Simulation summary

- Cs₂CrClBr₅ (space group I4mm, tetragonal), +2.4% biaxial strain in the (001) plane, other dimensions held: PBEsol+DMFT largest screened d-shell local moment in the paramagnetic phase 3.126 μB, maximum instantaneous local moment of a d shell 3.363 μB
- cuprostibite (dicopper antimonide): PBEsol with spin–orbit coupling unscreened plasma energy ħω_pl 6.4 eV, root mean square electron velocity on the Fermi surface 0.92 ×10⁶ m/s, logarithmic moment ωln of the Eliashberg function 12 meV, α²F(ω)/ω-weighted RMS phonon energy 14 meV, λ⟨ω²⟩ 60 meV², phonon energy ħω where cumulative λ(ω) reaches λ/2 12 meV
- stannite copper magnesium tin sulfide: r2SCAN meta-GGA formation energy from the elements -0.7 eV atom⁻¹
- CaMg(TeO₃)₂ (space group C2/c, monoclinic): r2SCAN meta-GGA stiffness coefficient c44 8.5 GPa, stiffness coefficient c55 25.7 GPa, stiffness coefficient c66 27.3 GPa, stiffness coefficient c15 -3.7 GPa, stiffness coefficient c25 0.2 GPa, stiffness coefficient c35 15.5 GPa
- BaMg2 (space group P63/mmc), (10-11) surface, ending in Mg over Mg and Mg: r2SCAN meta-GGA WF 2.8 eV
- Ba2TeCl2 (space group P-3m1): HSE06 hybrid DFT calculated energy band gap 3.7 eV
- Ti3Sn7O20 (space group Cmmm), interstitial Ti, in the growth that favours it most: r2SCAN with HSE06 band edges (remark: further charges may be stable) formation energy in the +4 charge state with the Fermi level at the valence band maximum -7.19 eV, formation energy in the +3 charge state with the Fermi level at the valence band maximum -4.88 eV, formation energy in the +2 charge state with the Fermi level at the valence band maximum -2.12 eV
- Hf-Zn compound HfZn₅ (space group F4̄3m, cubic): r2SCAN meta-GGA mass density 9.05 g cm⁻³, energy relative to the most stable decomposition products 209 meV/atom, atomization energy per atom 2.27 eV atom⁻¹, D(EF) 0.38 per eV per atom